When holes in Sr3Mg2Cu2Sb4 [P-3m1] is calculated with r2SCAN+SOC (remark: The undoped crystal's own electrons and holes change the coefficient by 10 μV/K or more up to 10¹⁸ per cm³ at 600 K and up to 10¹⁹ at 900 K, and the second set's often at heavier doping and lower temperature too. Those values hang on the gap, and on giving electrons and holes the same relaxation time. r2SCAN usually makes a gap too narrow. HSE06 gives these bands a gap of 0.60 eV), the Seebeck coefficient at 900 K and a carrier concentration of 1e+18 cm⁻³ is 76 μV K⁻¹, the Seebeck coefficient at 900 K and a carrier concentration of 1e+19 cm⁻³ is 159 μV K⁻¹ and the Seebeck coefficient at 900 K and a carrier concentration of 1e+20 cm⁻³ is 126 μV K⁻¹.

When hole carriers in Cs₂KRh(CN)₆ [P2₁/c] is calculated with HSE06+SOC (remark: The holes are so heavy that they may hop rather than move in bands, which the calculation assumes), the Seebeck coefficient at 900 K and a carrier concentration of 1e+18 cm⁻³ is 816 μV K⁻¹, the Seebeck coefficient at 900 K and a carrier concentration of 1e+19 cm⁻³ is 618 μV K⁻¹, the Seebeck coefficient at 900 K and a carrier concentration of 1e+20 cm⁻³ is 419 μV K⁻¹ and the Seebeck coefficient at 900 K and a carrier concentration of 1e+21 cm⁻³ is 220 μV K⁻¹.

We ran HSE06+SOC on hole carriers in Ag₂CuAsO₄ [P1] and found that its Seebeck coefficient at 900 K and a carrier concentration of 1e+18 cm⁻³ is 201 μV K⁻¹, its Seebeck coefficient at 900 K and a carrier concentration of 1e+19 cm⁻³ is 595 μV K⁻¹, its Seebeck coefficient at 900 K and a carrier concentration of 1e+20 cm⁻³ is 408 μV K⁻¹ and its Seebeck coefficient at 900 K and a carrier concentration of 1e+21 cm⁻³ is 213 μV K⁻¹.

We ran r2SCAN+SOC on holes in Th2N2Te [I4/mmm] and found that its Seebeck coefficient at 900 K and a carrier concentration of 1e+18 cm⁻³ is 602 μV K⁻¹, its Seebeck coefficient at 900 K and a carrier concentration of 1e+19 cm⁻³ is 407 μV K⁻¹, its Seebeck coefficient at 900 K and a carrier concentration of 1e+20 cm⁻³ is 231 μV K⁻¹ and its Seebeck coefficient at 900 K and a carrier concentration of 1e+21 cm⁻³ is 107 μV K⁻¹.

When hole carriers in Ca₆Ge₂O [Fm-3m] is calculated with HSE06+SOC, the Seebeck coefficient at 900 K and a carrier concentration of 1e+18 cm⁻³ is -254 μV K⁻¹, the Seebeck coefficient at 900 K and a carrier concentration of 1e+19 cm⁻³ is 447 μV K⁻¹, the Seebeck coefficient at 900 K and a carrier concentration of 1e+20 cm⁻³ is 387 μV K⁻¹ and the Seebeck coefficient at 900 K and a carrier concentration of 1e+21 cm⁻³ is 201 μV K⁻¹.

We ran HSE06+SOC on hole carriers in LiAg₃O₂ [Ibam] and found that its Seebeck coefficient at 900 K and a carrier concentration of 1e+18 cm⁻³ is 714 μV K⁻¹, its Seebeck coefficient at 900 K and a carrier concentration of 1e+19 cm⁻³ is 516 μV K⁻¹, its Seebeck coefficient at 900 K and a carrier concentration of 1e+20 cm⁻³ is 324 μV K⁻¹ and its Seebeck coefficient at 900 K and a carrier concentration of 1e+21 cm⁻³ is 162 μV K⁻¹.

When electrons in Sr2ZnWO6 [P21/c] is calculated with r2SCAN+SOC, the Seebeck coefficient at 900 K and a carrier concentration of 1e+18 cm⁻³ is -837 μV K⁻¹, the Seebeck coefficient at 900 K and a carrier concentration of 1e+19 cm⁻³ is -638 μV K⁻¹, the Seebeck coefficient at 900 K and a carrier concentration of 1e+20 cm⁻³ is -440 μV K⁻¹ and the Seebeck coefficient at 900 K and a carrier concentration of 1e+21 cm⁻³ is -243 μV K⁻¹.

We ran r2SCAN+SOC on hole carriers in Ag₂Ta₄O₁₁ [R-3c] (remark: The holes are so heavy that they may hop rather than move in bands, which the calculation assumes) and found that its Seebeck coefficient at 900 K and a carrier concentration of 1e+18 cm⁻³ is 848 μV K⁻¹, its Seebeck coefficient at 900 K and a carrier concentration of 1e+19 cm⁻³ is 649 μV K⁻¹, its Seebeck coefficient at 900 K and a carrier concentration of 1e+20 cm⁻³ is 451 μV K⁻¹ and its Seebeck coefficient at 900 K and a carrier concentration of 1e+21 cm⁻³ is 254 μV K⁻¹.

When n-type conduction in MgB₉N [R-3m] is calculated with HSE06+SOC, the Seebeck coefficient at 900 K and a carrier concentration of 1e+18 cm⁻³ is -647 μV K⁻¹, the Seebeck coefficient at 900 K and a carrier concentration of 1e+19 cm⁻³ is -449 μV K⁻¹, the Seebeck coefficient at 900 K and a carrier concentration of 1e+20 cm⁻³ is -260 μV K⁻¹ and the Seebeck coefficient at 900 K and a carrier concentration of 1e+21 cm⁻³ is -113 μV K⁻¹.

When holes in PtGeS [Pca21] is calculated with HSE06+SOC, the Seebeck coefficient at 900 K and a carrier concentration of 1e+18 cm⁻³ is 720 μV K⁻¹, the Seebeck coefficient at 900 K and a carrier concentration of 1e+19 cm⁻³ is 524 μV K⁻¹, the Seebeck coefficient at 900 K and a carrier concentration of 1e+20 cm⁻³ is 328 μV K⁻¹ and the Seebeck coefficient at 900 K and a carrier concentration of 1e+21 cm⁻³ is 149 μV K⁻¹.

When n-type conduction in Ca₂As [I4/mmm] is calculated with HSE06+SOC, the Seebeck coefficient at 900 K and a carrier concentration of 1e+18 cm⁻³ is -145 μV K⁻¹, the Seebeck coefficient at 900 K and a carrier concentration of 1e+19 cm⁻³ is -169 μV K⁻¹, the Seebeck coefficient at 900 K and a carrier concentration of 1e+20 cm⁻³ is -216 μV K⁻¹ and the Seebeck coefficient at 900 K and a carrier concentration of 1e+21 cm⁻³ is -90 μV K⁻¹.

We ran HSE06+SOC on holes in beta-SrSi2 [I41/amd] and found that its Seebeck coefficient at 900 K and a carrier concentration of 1e+18 cm⁻³ is -3 μV K⁻¹, its Seebeck coefficient at 900 K and a carrier concentration of 1e+19 cm⁻³ is -3 μV K⁻¹, its Seebeck coefficient at 900 K and a carrier concentration of 1e+20 cm⁻³ is -3 μV K⁻¹ and its Seebeck coefficient at 900 K and a carrier concentration of 1e+21 cm⁻³ is -2 μV K⁻¹.

When n-type conduction in Ca₃MgSe₄ [P4/mmm] is calculated with r2SCAN+SOC, the Seebeck coefficient at 900 K and a carrier concentration of 1e+18 cm⁻³ is -591 μV K⁻¹, the Seebeck coefficient at 900 K and a carrier concentration of 1e+19 cm⁻³ is -394 μV K⁻¹, the Seebeck coefficient at 900 K and a carrier concentration of 1e+20 cm⁻³ is -208 μV K⁻¹ and the Seebeck coefficient at 900 K and a carrier concentration of 1e+21 cm⁻³ is -83 μV K⁻¹.

We ran HSE06+SOC on n-type conduction in CsAuSe₃ [C2/c] and found that its Seebeck coefficient at 900 K and a carrier concentration of 1e+18 cm⁻³ is -606 μV K⁻¹, its Seebeck coefficient at 900 K and a carrier concentration of 1e+19 cm⁻³ is -411 μV K⁻¹, its Seebeck coefficient at 900 K and a carrier concentration of 1e+20 cm⁻³ is -238 μV K⁻¹ and its Seebeck coefficient at 900 K and a carrier concentration of 1e+21 cm⁻³ is -119 μV K⁻¹.

We ran r2SCAN+SOC on hole carriers in Bi₂TeS₂ [R3m] (remark: The undoped crystal's own electrons and holes change the coefficient by 10 μV/K or more up to 10¹⁸ per cm³ at 300 K, up to 10¹⁹ at 600 K and up to 10²⁰ at 900 K, and the second set's often at heavier doping and lower temperature too. Those values, of which some even have their sign reversed, hang on the gap, and on giving electrons and holes the same relaxation time. r2SCAN usually makes a gap too narrow. HSE06 gives these bands a gap of 0.31 eV) and found that its Seebeck coefficient at 900 K and a carrier concentration of 1e+18 cm⁻³ is -43 μV K⁻¹, its Seebeck coefficient at 900 K and a carrier concentration of 1e+20 cm⁻³ is 274 μV K⁻¹ and its Seebeck coefficient at 900 K and a carrier concentration of 1e+21 cm⁻³ is 157 μV K⁻¹.

We ran HSE06+SOC on holes in C8H8CaO8 [P-1] (remark: The holes are so heavy that they may hop rather than move in bands, which the calculation assumes) and found that its Seebeck coefficient at 900 K and a carrier concentration of 1e+18 cm⁻³ is 767 μV K⁻¹, its Seebeck coefficient at 900 K and a carrier concentration of 1e+19 cm⁻³ is 568 μV K⁻¹, its Seebeck coefficient at 900 K and a carrier concentration of 1e+20 cm⁻³ is 369 μV K⁻¹ and its Seebeck coefficient at 900 K and a carrier concentration of 1e+21 cm⁻³ is 166 μV K⁻¹.

We ran r2SCAN+SOC on hole carriers in barite-type BaSeO₄ (remark: The holes are so heavy that they may hop rather than move in bands, which the calculation assumes) and found that its Seebeck coefficient at 900 K and a carrier concentration of 1e+18 cm⁻³ is 871 μV K⁻¹, its Seebeck coefficient at 900 K and a carrier concentration of 1e+19 cm⁻³ is 672 μV K⁻¹, its Seebeck coefficient at 900 K and a carrier concentration of 1e+20 cm⁻³ is 474 μV K⁻¹ and its Seebeck coefficient at 900 K and a carrier concentration of 1e+21 cm⁻³ is 277 μV K⁻¹.

We ran HSE06+SOC on n-type conduction in antiperovskite Sc₃AlC and found that its Seebeck coefficient at 900 K and a carrier concentration of 1e+18 cm⁻³ is -26 μV K⁻¹, its Seebeck coefficient at 900 K and a carrier concentration of 1e+19 cm⁻³ is -28 μV K⁻¹, its Seebeck coefficient at 900 K and a carrier concentration of 1e+20 cm⁻³ is -37 μV K⁻¹ and its Seebeck coefficient at 900 K and a carrier concentration of 1e+21 cm⁻³ is -65 μV K⁻¹.

When holes in Rb6Si2O7 [P21/c] is calculated with r2SCAN+SOC (remark: The holes are so heavy that they may hop rather than move in bands, which the calculation assumes), the Seebeck coefficient at 900 K and a carrier concentration of 1e+18 cm⁻³ is 778 μV K⁻¹, the Seebeck coefficient at 900 K and a carrier concentration of 1e+19 cm⁻³ is 580 μV K⁻¹, the Seebeck coefficient at 900 K and a carrier concentration of 1e+20 cm⁻³ is 381 μV K⁻¹ and the Seebeck coefficient at 900 K and a carrier concentration of 1e+21 cm⁻³ is 181 μV K⁻¹.

We ran HSE06+SOC on electrons in Ca2Mg2CuP3 [P63/mmc] and found that its Seebeck coefficient at 900 K and a carrier concentration of 1e+18 cm⁻³ is -630 μV K⁻¹, its Seebeck coefficient at 900 K and a carrier concentration of 1e+19 cm⁻³ is -442 μV K⁻¹, its Seebeck coefficient at 900 K and a carrier concentration of 1e+20 cm⁻³ is -250 μV K⁻¹ and its Seebeck coefficient at 900 K and a carrier concentration of 1e+21 cm⁻³ is -103 μV K⁻¹.

When hole carriers in Ba₃Al₂P₄ [Pnma] is calculated with r2SCAN+SOC, the Seebeck coefficient at 900 K and a carrier concentration of 1e+18 cm⁻³ is 718 μV K⁻¹, the Seebeck coefficient at 900 K and a carrier concentration of 1e+19 cm⁻³ is 520 μV K⁻¹, the Seebeck coefficient at 900 K and a carrier concentration of 1e+20 cm⁻³ is 324 μV K⁻¹ and the Seebeck coefficient at 900 K and a carrier concentration of 1e+21 cm⁻³ is 135 μV K⁻¹.

We ran r2SCAN+SOC on hole carriers in NaAlSi₂O₆ jadeite (remark: The holes are so heavy that they may hop rather than move in bands, which the calculation assumes) and found that its Seebeck coefficient at 900 K and a carrier concentration of 1e+18 cm⁻³ is 890 μV K⁻¹, its Seebeck coefficient at 900 K and a carrier concentration of 1e+19 cm⁻³ is 691 μV K⁻¹, its Seebeck coefficient at 900 K and a carrier concentration of 1e+20 cm⁻³ is 493 μV K⁻¹ and its Seebeck coefficient at 900 K and a carrier concentration of 1e+21 cm⁻³ is 296 μV K⁻¹.

When hole carriers in Rb₂NaHoF₆ [I4/m] is calculated with DFT-HSE06 (remark: The holes are so heavy that they may hop rather than move in bands, which the calculation assumes), the Seebeck coefficient at 900 K and a carrier concentration of 1e+18 cm⁻³ is 924 μV K⁻¹, the Seebeck coefficient at 900 K and a carrier concentration of 1e+19 cm⁻³ is 726 μV K⁻¹, the Seebeck coefficient at 900 K and a carrier concentration of 1e+20 cm⁻³ is 528 μV K⁻¹ and the Seebeck coefficient at 900 K and a carrier concentration of 1e+21 cm⁻³ is 329 μV K⁻¹.

When electrons in SrB4O7 [Pmn21] is calculated with r2SCAN+SOC, the Seebeck coefficient at 900 K and a carrier concentration of 1e+18 cm⁻³ is -709 μV K⁻¹, the Seebeck coefficient at 900 K and a carrier concentration of 1e+19 cm⁻³ is -511 μV K⁻¹, the Seebeck coefficient at 900 K and a carrier concentration of 1e+20 cm⁻³ is -317 μV K⁻¹ and the Seebeck coefficient at 900 K and a carrier concentration of 1e+21 cm⁻³ is -151 μV K⁻¹.

We ran HSE06+SOC on electrons in BaBiAlS4 [P21/m] and found that its Seebeck coefficient at 900 K and a carrier concentration of 1e+18 cm⁻³ is -770 μV K⁻¹, its Seebeck coefficient at 900 K and a carrier concentration of 1e+19 cm⁻³ is -572 μV K⁻¹, its Seebeck coefficient at 900 K and a carrier concentration of 1e+20 cm⁻³ is -373 μV K⁻¹ and its Seebeck coefficient at 900 K and a carrier concentration of 1e+21 cm⁻³ is -174 μV K⁻¹.

When hole carriers in BaP₃ [C2/m] is calculated with HSE06+SOC, the Seebeck coefficient at 900 K and a carrier concentration of 1e+18 cm⁻³ is 679 μV K⁻¹, the Seebeck coefficient at 900 K and a carrier concentration of 1e+19 cm⁻³ is 553 μV K⁻¹, the Seebeck coefficient at 900 K and a carrier concentration of 1e+20 cm⁻³ is 357 μV K⁻¹ and the Seebeck coefficient at 900 K and a carrier concentration of 1e+21 cm⁻³ is 170 μV K⁻¹.

When hole carriers in Zr₂O(AsO₄)₂ [C2/m] is calculated with r2SCAN+SOC, the Seebeck coefficient at 900 K and a carrier concentration of 1e+18 cm⁻³ is 816 μV K⁻¹, the Seebeck coefficient at 900 K and a carrier concentration of 1e+19 cm⁻³ is 617 μV K⁻¹, the Seebeck coefficient at 900 K and a carrier concentration of 1e+20 cm⁻³ is 419 μV K⁻¹ and the Seebeck coefficient at 900 K and a carrier concentration of 1e+21 cm⁻³ is 222 μV K⁻¹.

When electrons in HgCdTeSe [R3m] is calculated with HSE06+SOC, the Seebeck coefficient at 900 K and a carrier concentration of 1e+18 cm⁻³ is -89 μV K⁻¹ and the Seebeck coefficient at 900 K and a carrier concentration of 1e+19 cm⁻³ is -115 μV K⁻¹.

We ran r2SCAN+SOC on hole carriers in AgZn₂InTe₄ [I-42m] (remark: The undoped crystal's own electrons and holes change the coefficient by 10 μV/K or more up to 10¹⁸ per cm³ at 900 K, and the second set's often at heavier doping and lower temperature too. Those values hang on the gap, and on giving electrons and holes the same relaxation time. r2SCAN usually makes a gap too narrow. HSE06 gives these bands a gap of 1.28 eV) and found that its Seebeck coefficient at 900 K and a carrier concentration of 1e+18 cm⁻³ is 588 μV K⁻¹, its Seebeck coefficient at 900 K and a carrier concentration of 1e+19 cm⁻³ is 421 μV K⁻¹, its Seebeck coefficient at 900 K and a carrier concentration of 1e+20 cm⁻³ is 234 μV K⁻¹ and its Seebeck coefficient at 900 K and a carrier concentration of 1e+21 cm⁻³ is 94 μV K⁻¹.

When hole carriers in MgIn₂Te₂Se₂ [C2] is calculated with r2SCAN+SOC, the Seebeck coefficient at 900 K and a carrier concentration of 1e+18 cm⁻³ is 674 μV K⁻¹, the Seebeck coefficient at 900 K and a carrier concentration of 1e+19 cm⁻³ is 477 μV K⁻¹, the Seebeck coefficient at 900 K and a carrier concentration of 1e+20 cm⁻³ is 288 μV K⁻¹ and the Seebeck coefficient at 900 K and a carrier concentration of 1e+21 cm⁻³ is 126 μV K⁻¹.

We ran HSE06+SOC on holes in BaSb2Xe5F22 [Fmmm] (remark: The holes are so heavy that they may hop rather than move in bands, which the calculation assumes) and found that its Seebeck coefficient at 900 K and a carrier concentration of 1e+18 cm⁻³ is 717 μV K⁻¹, its Seebeck coefficient at 900 K and a carrier concentration of 1e+19 cm⁻³ is 518 μV K⁻¹, its Seebeck coefficient at 900 K and a carrier concentration of 1e+20 cm⁻³ is 318 μV K⁻¹ and its Seebeck coefficient at 900 K and a carrier concentration of 1e+21 cm⁻³ is 106 μV K⁻¹.

When n-type conduction in SrNb₆O₁₆ [Amm2] is calculated with r2SCAN+SOC, the Seebeck coefficient at 900 K and a carrier concentration of 1e+18 cm⁻³ is -695 μV K⁻¹, the Seebeck coefficient at 900 K and a carrier concentration of 1e+19 cm⁻³ is -497 μV K⁻¹, the Seebeck coefficient at 900 K and a carrier concentration of 1e+20 cm⁻³ is -301 μV K⁻¹ and the Seebeck coefficient at 900 K and a carrier concentration of 1e+21 cm⁻³ is -119 μV K⁻¹.